Simulation summary

Pt4Sr2P3 in I-4m2 by DFT (r2SCAN) => volume of the conventional unit cell (18 atoms) 339.3 Å³
low-temperature clinopyroxene VLiSi2O6 by r²SCAN+U => volume of the conventional unit cell (40 atoms) 412.4 Å³